First-principles data

Crystal & Symmetry & Functional & Result \\
\hline
popovite (Cu$_{5}$O$_{2}$(AsO$_{4}$)$_{2}$) & - & r2SCAN+DMFT at 600 K, paramagnetic & largest instantaneous local moment along one axis by DMFT 0.94 μB; paramagnet's largest lasting local moment along one axis by DMFT 0.90 μB \\
CaMoO$_{3}$ & Pnma & PBEsol+DMFT at 600 K, paramagnetic & largest instantaneous local moment along one axis by DMFT 1.97 μB; paramagnet's largest lasting local moment along one axis by DMFT 1.15 μB; gap of the paramagnet by DMFT 0.0 eV \\